r2SCAN+rVV10 run on Pb5Bi2S8 [Cmcm] finished: conventional cell volume (Z = 4) = 1565 Å³
r2SCAN+rVV10 run on monoclinic MoF₆·H₂O [No. 8] finished: conventional cell volume (20 atoms) = 223.8 Å³, volume per atom = 11.19 Å³
EAM (force field) run on tetragonal CuPd₃Pt₂ [No. 123] finished: conventional cell volume = 85.73 Å³, number of formula units Z = 1
vdW-DF3-opt2 run on tetragonal NbTa₃ [No. 131] finished: conventional cell volume = 146.0 Å³, number of formula units Z = 2
r2SCAN meta-GGA run on rhombohedral GaO₂V [No. 166] finished: conventional cell volume (hexagonal axes, Z = 3) = 130.5 Å³
PET-OMAD-S (machine-learned potential) run on hexagonal ordered Hf₀.₅Zr₀.₅N [No. 187] finished: conventional cell volume = 46.13 Å³, number of atoms in the cell = 4
SevenNet-0 (machine-learned potential) run on rock-salt YSe [Fm-3m] finished: conventional cell volume = 193.2 Å³, number of formula units Z = 4
MACE-MPA-0 (machine-learned potential) run on monoclinic Pd₇Ti₂ [No. 12] finished: conventional cell volume (Z = 2) = 290.1 Å³
DFT (PBE) run on zinc-blende HgTe finished: conventional cell volume = 299.3 Å³, number of atoms in the cell = 8
MACE-MPA-0 (machine-learned potential) run on trigonal AgAu₂CuIn₂ [No. 156] finished: conventional cell volume (Z = 1) = 111.6 Å³, volume per atom = 18.59 Å³
PET-OMat-S (machine-learned potential) run on hexagonal AlCaLi [No. 189] (remark: doubtful: it relaxed to a cell whose proportions differ from the given one's by over 8%) finished: conventional cell volume = 225.6 Å³, number of atoms in the cell = 9
r2SCAN+SOC run on monoclinic ordered Ba₀.₅Ca₀.₅N₆ [No. 6] finished: conventional cell volume = 204.4 Å³, number of atoms in the cell = 14
r2SCAN meta-GGA run on TiNbCuAl3 [R3m] finished: conventional cell volume (hexagonal axes, Z = 3) = 270.8 Å³
DFT (PBEsol) run on P3N5 [P21/c] finished: conventional cell volume (Z = 4) = 364.2 Å³
r2SCANh run on cubic GaNb₄S₈ [No. 216] finished: conventional cell volume (52 atoms) = 1003 Å³
DFT-LDA run on O'3-NaNiO₂ finished: conventional cell volume (8 atoms) = 74.72 Å³